Simulation summary

Formula	Symmetry	Functional	Remark	Formation energy referenced to the Fm-3m phases of ZrC and TiC [meV/atom]
ZrTiC2	P4/mmm	WC	doubtful: it includes the strain energy of another functional's geometry	99.47